{"formula": "ordered Mg0.75Hg0.25S", "sg": "Pmn21, orthorhombic", "case": "S-on-Hg antisite defect", "xc": "r2SCAN with HSE06 band edges", "ε(2-/1-) − Ev [eV]": 2.23, "Ec − ε(2-/1-) [eV]": 0.99}
{"formula": "Pb3GeO5", "sg": "P21", "case": "interstitial O", "xc": "hybrid DFT (HSE06)", "remark": "further charges may be stable", "ε(0/2+) − Ev [eV]": 0.76, "Ec − ε(0/2+) [eV]": 2.54, "ε(2-/0) − Ev [eV]": 1.52, "Ec − ε(2-/0) [eV]": 1.79}
{"formula": "Al3AgAs2Se2", "sg": "P-4m2, tetragonal", "case": "As-on-Al antisite defect, Wyckoff position 1d (0, 0, 0.5)", "xc": "r2SCAN with HSE06 band edges", "remark": "further charges may be stable", "ε(0/1+) − Ev [eV]": 0.90, "Ec − ε(0/1+) [eV]": 1.16}
{"formula": "WIn6O12", "sg": "R-3, rhombohedral", "case": "O interstitial", "xc": "r2SCAN with HSE06 band edges", "ε(0/1+) − Ev [eV]": 1.46, "Ec − ε(0/1+) [eV]": 2.24, "ε(2-/0) − Ev [eV]": 2.28, "Ec − ε(2-/0) [eV]": 1.42}